* Mn2SeSO8 (space group Amm2, no. 38): DFT (PBE) (remark: another spin order may be lower) total magnetic moment 10.00 μB/formula unit
* Cu3NbO4 (space group Pnma, no. 62): r2SCAN meta-GGA net magnetic moment 0.00 μB/formula unit
* EuPbS2 (space group R-3m, no. 166): r²SCAN+rVV10 (remark: another spin order may be lower) magnetic moment per formula unit 7.0 μB
* L12 TiIr3 (space group Pm-3m, no. 221): DFT (PBE) net magnetic moment 0.00 μB per formula unit